First-principles data

formula; space group; case; theory; α_HSE06(193 nm) [per μm]; HSE06 high-frequency dielectric constant in the independent-particle approximation
Mg₃CdS₄; Pm3̄m, no. 221; wavelength: 193; HSE06 with independent particles; 99.96; 5.43